At the r2SCAN meta-GGA level, Co3Pt [Pmmn] shows a cobalt 3d density of states at the Fermi energy per eV per cobalt atom of 0.49 and a platinum 5d density of states at the Fermi energy per eV per platinum atom of 0.20.
At the r2SCAN meta-GGA level, MnIrPdAl [I-4m2] shows a manganese 3d density of states at the Fermi energy per eV per manganese atom of 0.080, an iridium 5d density of states at the Fermi energy per eV per iridium atom of 0.15, a palladium 4d density of states at the Fermi energy per eV per palladium atom of 0.092 and an aluminum 3p density of states at the Fermi energy per eV per aluminum atom of 0.13.
At the r2SCAN meta-GGA level, Pt2PdIn [P4/mmm] shows a platinum 5d density of states at the Fermi energy per eV per platinum atom of 0.91, a palladium 4d density of states at the Fermi energy per eV per palladium atom of 0.94, an indium 5s density of states at the Fermi energy per eV per indium atom of 0.18 and an indium 5p density of states at the Fermi energy per eV per indium atom of 0.11.
At the r2SCAN meta-GGA level, GaIr5 [Cmmm] shows an iridium 5d density of states at the Fermi energy per eV per iridium atom of 0.93, a gallium 4s density of states at the Fermi energy per eV per gallium atom of 0.024 and a gallium 4p density of states at the Fermi energy per eV per gallium atom of 0.094.
At the r2SCAN meta-GGA level, SrBa2Ge2 [Immm] shows a barium 5d density of states at the Fermi energy per eV per barium atom of 0.072, a strontium 4d density of states at the Fermi energy per eV per strontium atom of 0.064, a germanium 4s density of states at the Fermi energy per eV per germanium atom of 0.004 and a germanium 4p density of states at the Fermi energy per eV per germanium atom of 0.13.
According to r²SCAN+U, BiMnSnO6 [Pc] has a bismuth 6s density of states at the Fermi energy per eV per bismuth atom of 0.001, a bismuth 6p density of states at the Fermi energy per eV per bismuth atom of 0.001, a manganese 3d density of states at the Fermi energy per eV per manganese atom of 0.040, a tin 5s density of states at the Fermi energy per eV per tin atom of 0.00, a tin 5p density of states at the Fermi energy per eV per tin atom of 0.001 and an oxygen 2p density of states at the Fermi energy per eV per oxygen atom of 0.009.
According to r2SCAN meta-GGA, Pt2NiFe5 [Pbam] has an iron 3d density of states at the Fermi energy per eV per iron atom of 0.78, a nickel 3d density of states at the Fermi energy per eV per nickel atom of 0.69 and a platinum 5d density of states at the Fermi energy per eV per platinum atom of 0.23.
At the r2SCAN meta-GGA level, AlGa6Mg3 [Immm] shows a gallium 4s density of states at the Fermi energy per eV per gallium atom of 0.092, a gallium 4p density of states at the Fermi energy per eV per gallium atom of 0.30 and an aluminum 3p density of states at the Fermi energy per eV per aluminum atom of 0.27.
According to r2SCAN meta-GGA, PuNp2U3N6 [C2/m] has a nitrogen 2p density of states at the Fermi energy per eV per nitrogen atom of 0.023.
According to r2SCAN meta-GGA, GaSc5Ge2 [I4/mcm] has a scandium 3d density of states at the Fermi energy per eV per scandium atom of 0.60, a gallium 4s density of states at the Fermi energy per eV per gallium atom of 0.002, a gallium 4p density of states at the Fermi energy per eV per gallium atom of 0.13, a germanium 4s density of states at the Fermi energy per eV per germanium atom of 0.011 and a germanium 4p density of states at the Fermi energy per eV per germanium atom of 0.12.
At the r2SCAN meta-GGA level, V12PtSn3 [Pmmm] shows a vanadium 3d density of states at the Fermi energy per eV per vanadium atom of 1.13, a platinum 5d density of states at the Fermi energy per eV per platinum atom of 0.36, a tin 5s density of states at the Fermi energy per eV per tin atom of 0.013 and a tin 5p density of states at the Fermi energy per eV per tin atom of 0.16.
According to r2SCAN meta-GGA, Hf2CN [R-3m] has a hafnium 5d density of states at the Fermi energy per eV per hafnium atom of 0.32, a carbon 2p density of states at the Fermi energy per eV per carbon atom of 0.094 and a nitrogen 2p density of states at the Fermi energy per eV per nitrogen atom of 0.11.
At the r2SCAN meta-GGA level, Pd5YCaP2 [P4/mmm] shows a calcium 3d density of states at the Fermi energy per eV per calcium atom of 0.077, an yttrium 4d density of states at the Fermi energy per eV per yttrium atom of 0.27, a palladium 4d density of states at the Fermi energy per eV per palladium atom of 0.13 and a phosphorus 3p density of states at the Fermi energy per eV per phosphorus atom of 0.18.
According to r2SCAN meta-GGA, Ru2Y5 [C2/c] has an yttrium 4d density of states at the Fermi energy per eV per yttrium atom of 0.77 and a ruthenium 4d density of states at the Fermi energy per eV per ruthenium atom of 0.30.
According to r2SCAN meta-GGA, GaFe8NbTa2 [P3m1] has a tantalum 5d density of states at the Fermi energy per eV per tantalum atom of 0.75, a niobium 4d density of states at the Fermi energy per eV per niobium atom of 1.34, an iron 3d density of states at the Fermi energy per eV per iron atom of 0.53, a gallium 4s density of states at the Fermi energy per eV per gallium atom of 0.018 and a gallium 4p density of states at the Fermi energy per eV per gallium atom of 0.23.
According to r²SCAN+U, IrFeCsO6 [P312] has an iron 3d density of states at the Fermi energy per eV per iron atom of 0.30, an iridium 5d density of states at the Fermi energy per eV per iridium atom of 0.25 and an oxygen 2p density of states at the Fermi energy per eV per oxygen atom of 0.25.